First-principles data

Crystal, Space group, System, measured, Method, Computed band gap Eg [eV]
γ-lead tetragermanate, -, -, -, r²SCAN, 4.34
La4Lu, R-3m, at 2 GPa, -, HISS, 0.00
Cu2AsTe, P-6m2, -, -, AM05, 0.00
MgZnO2, Pmc2_1, -, "Mg0.5Zn0.5O (alloy): band gap = 4.5 eV (film, metastable solid solution)", HSE06, 3.84